Ru4GaAl4Ge (Amm2)
functional: r²SCAN
unit cell volume (Z = 2): 272.2 Å³
volume per atom: 13.61 Å³

NiAl3 (P-6m2)
functional: PET-OMat-S (machine-learned potential)
unit cell volume: 57.69 Å³
number of formula units Z: 1
volume per atom: 14.42 Å³